Simulation summary

Compound & Space group & Theory & Unit-cell volume (Z = 2) [Å³] \\
\hline
CdCu2PbTe2S2 & C2 & r2SCAN+rVV10 & 413.6 \\